First-principles data

PET-MAD-S 1.6 (machine-learned potential) run on Li4AgCuBi2 in R3m finished: unit cell volume (hexagonal axes) = 438.2 Å³, number of atoms in the cell = 24
DFT (r2SCAN) run on LiAsP2O7 in P1 finished: unit cell volume = 131.7 Å³, number of atoms in the cell = 11
HISS run on In5GaAs2Sb4 in C2 finished: unit cell volume = 744.6 Å³, number of atoms in the cell = 24
DFT (r2SCAN) run on CaThH6 in R-3m finished: unit cell volume (hexagonal axes, 24 atoms) = 236.9 Å³